{"formula": "TlGaO₃", "sg": "No. 194", "xc": "r²SCANh", "unit cell volume (Z = 2) [Å³]": 121.2}
{"formula": "thortveitite-type In₂Ge₂O₇", "xc": "r2SCAN", "conventional cell volume (Z = 2) [Å³]": 286.9}
{"formula": "CrNi2Pd", "sg": "P4/mmm", "xc": "r2SCAN", "cell volume V (4 atoms) [Å³]": 49.27}
{"formula": "Ca4Ga6O13", "sg": "I-43m", "xc": "HSE06", "unit cell volume (Z = 2) [Å³]": 729.1}
{"formula": "hexagonal HfB₂", "xc": "rVV10", "cell volume V (3 atoms) [Å³]": 30.13}
{"formula": "Ca₃Zr₃In₂C₂", "sg": "No. 115", "xc": "PBEsol", "cell volume V (10 atoms) [Å³]": 209.0}
{"formula": "Be₅Te₄S", "sg": "No. 82", "xc": "r2SCAN", "cell volume [Å³]": 415.4, "number of formula units Z": 2, "volume per atom [Å³]": 20.77}
{"formula": "ScGaN₂", "sg": "No. 227", "xc": "PBEsol", "conventional cell volume [Å³]": 657.7, "number of formula units Z": 16, "volume per atom [Å³]": 10.28}
{"formula": "Cd₂Zn₃SSe₄", "sg": "No. 8", "xc": "PBEsol", "cell volume (20 atoms) [Å³]": 476.3, "volume per atom [Å³]": 23.81}
{"formula": "hcp Co", "sg": "P63/mmc", "xc": "EAM (force field)", "unit cell volume [Å³]": 22.28, "number of atoms in the cell": 2}
{"formula": "C5H5FIN", "sg": "P21/m", "xc": "r²SCAN+D3(BJ)", "unit cell volume [Å³]": 352.7, "number of atoms in the cell": 26}
{"formula": "SiSe₂", "sg": "No. 122", "xc": "rev-vdW-DF2", "conventional cell volume [Å³]": 307.4, "number of atoms in the cell": 12}
{"formula": "BaSr(CO₃)₂", "sg": "No. 31", "xc": "r2SCAN", "cell volume [Å³]": 282.6, "number of atoms in the cell": 20, "volume per atom [Å³]": 14.13}
{"formula": "LuTlSe₂", "sg": "No. 166", "xc": "LDA", "conventional cell volume (hexagonal axes, 12 atoms) [Å³]": 308.2}
{"formula": "Rb₆ICl₅", "sg": "No. 189", "xc": "PBEsol", "unit cell volume [Å³]": 445.6, "number of atoms in the cell": 12, "volume per atom [Å³]": 37.13}
{"formula": "Cs2AuYI6", "sg": "P4/mmm", "xc": "PBE", "unit cell volume [Å³]": 479.6, "number of formula units Z": 1}